| Crystal | Symmetry | Case | Theory | Result | experiment |
|---|---|---|---|---|---|
| cadmium bromide | - | sheet, +2% uniaxial strain in its plane, at right angles to a shortest lattice vector | LDA | lowest zone-center optical phonon frequency (negative if imaginary) 79.27 cm^-1 | - |
| Ga1 N4 Sc2 Y1 | Cmmm, No. 65 | -2.4% biaxial strain in the (001) plane | PBEsol | lowest zone-center optical phonon frequency (negative if imaginary) 115.8 cm^-1 | - |
| Br2 Si1 Y2 | R-3m, No. 166 | - | rVV10 | lowest zone-center optical phonon frequency (negative if imaginary) 74.42 cm^-1 | - |
| ordered MoGe0.5Si1.5 | Amm2, No. 38 | - | PBEsol | lowest zone-center optical phonon frequency (negative if imaginary) 175.8 cm^-1; electron-phonon interaction constant lambda 0.097; electron mean free path at 300 K 32.18 nm | - |
| Ni1 Pd2 Sc4 Zn1 | R-3m, No. 166 | - | MACE-MPA-0 (machine-learned potential) | lowest zone-center optical phonon frequency (negative if imaginary) 55.73 cm^-1 | - |
| Co1 Ga1 Ru1 Ti1 | F-43m, No. 216 | at 4 GPa | SevenNet-0 (machine-learned potential) | lowest zone-center optical phonon frequency (negative if imaginary) 123.2 cm^-1 | - |
| Pt8 Ta1 | I4/mmm, No. 139 | -0.8% uniaxial strain along [100] | PET-OMat-S (machine-learned potential) | lowest zone-center optical phonon frequency (negative if imaginary) 92.80 cm^-1 | - |
| Ge1 Si3 Sn2 | P3m1, No. 156 | - | MACE-MPA-0 (machine-learned potential) | lowest zone-center optical phonon frequency (negative if imaginary) 56.75 cm^-1 | - |
| Cr1 Ni8 V1 | P4/m, No. 83 | - | HSE06 | lowest zone-center optical phonon frequency (negative if imaginary) 142.3 cm^-1 | - |
| alpha-oxygen | C2/m, No. 12 | - | r2SCAN+D3(BJ) | lowest zone-center optical phonon frequency (negative if imaginary) 119.1 cm^-1 | - |
| Pd1 Sn2 | Fm-3m, No. 225 | +1.5% uniaxial strain along [001] | r2SCAN | lowest zone-center optical phonon frequency (negative if imaginary) 120.0 cm^-1 | - |
| Cu2 Fe1 Ga4 | I4/mmm, No. 139 | on the lattice of FeCu2Al4 | PBEsol | lowest zone-center optical phonon frequency (negative if imaginary) 66.81 cm^-1 | - |
| Cs3RbNa2As2 | P3m1 | on the lattice of Cs3RbNa2P2 | PBEsol | lowest zone-center optical phonon frequency (negative if imaginary) 34.50 cm^-1 | - |
| ordered Ba0.5Sr0.5SbO2Cl | Amm2, No. 38 | - | MACE-MPA-0+D3(BJ) (machine-learned potential) | lowest zone-center optical phonon frequency (negative if imaginary) 80.66 cm^-1 | - |
| Cu1 Ge1 P1 Se1 | R3m, No. 160 | - | PET-OMat-S (machine-learned potential) | lowest zone-center optical phonon frequency (negative if imaginary) 58.35 cm^-1 | - |
| Ca2SnSe2S | Imm2 | - | r2SCAN | lowest zone-center optical phonon frequency (negative if imaginary) 10.20 cm^-1; mean electronic dielectric constant ε∞ 8.926; orientationally averaged refractive index in the long-wavelength limit 2.988 | - |
| Th3P4-type zirconium(IV) nitride | - | - | HSE06 | lowest zone-center optical phonon frequency (negative if imaginary) 131.8 cm^-1 | - |
| Rh4NiIrAl6 | I4/mmm | - | HSE06 | lowest zone-center optical phonon frequency (negative if imaginary) 108.8 cm^-1 | - |
| calcium iodide | P-62m, No. 189 | - | PBEsol | lowest zone-center optical phonon frequency (negative if imaginary) -31.44 cm^-1; mean electronic dielectric constant ε∞ 5.423; orientationally averaged refractive index in the long-wavelength limit 2.329; ne − no -0.022 | CaI2 (P-3m1): refractive index 1.8 (at 410 nm) |
| ordered In0.8Ga0.2As0.6Sb0.4 | R3m, No. 160 | +0.5% biaxial strain in the (11-20) plane | PET-OMAD-S (machine-learned potential) | lowest zone-center optical phonon frequency (negative if imaginary) 26.10 cm^-1 | - |
| dipotassium ditelluride | Pbam, No. 55 | -2.4% biaxial strain in the (001) plane, other dimensions held | r2SCAN | lowest zone-center optical phonon frequency (negative if imaginary) 27.00 cm^-1 | - |
| silicon carbide | C2/m, No. 12 | -3.6% uniaxial strain along [100], other dimensions held | GFN1-xTB (tight binding) | lowest zone-center optical phonon frequency (negative if imaginary) 204.2 cm^-1 | - |
| Be1 S2 Zn1 | P-4m2, No. 115 | at 3 GPa | PBEsol | lowest zone-center optical phonon frequency (negative if imaginary) 142.3 cm^-1; κl,avg (300 K) 34.15 W m-1 K-1; κ_lat ⊥ c at 300 K 38.26 W m-1 K-1; κL,c(300 K) 25.94 W m-1 K-1; κl,avg (300 K, no isotope scattering) 38.20 W m-1 K-1 | - |
| ordered RhBiSe0.75S0.25 | R3, No. 146 | - | PBEsol | lowest zone-center optical phonon frequency (negative if imaginary) 75.33 cm^-1 | - |